Calculated properties

## SnPbRb₂Cl₆ in #14
DFT-HSE06 results
calculated band-gap energy: 2.65 eV

## L21 AlTiZr₂(110) surface, 4.8 Å slab
DFT-HSE06 results
calculated band-gap energy: 0.00 eV

## VScLiF₆ in #102
DFT-HSE06 results
calculated band-gap energy: 3.71 eV

## Ti₈Ca₃S₁₆ in #12
DFT-HSE06 results
calculated band-gap energy: 0.68 eV

## MoVN in #129, in the TaMoN lattice
HISS+SOC results
calculated band-gap energy: 0.00 eV

## IrMn₅ in #38, in the Mn₅Ni lattice
DFT-r2SCAN results
calculated band-gap energy: 0.00 eV

## Zr2Ge in I4/mcm
DFT-PBEsol results
calculated band-gap energy: 0.00 eV

## Ir₃Ru in #221
HSE03 results
calculated band-gap energy: 0.00 eV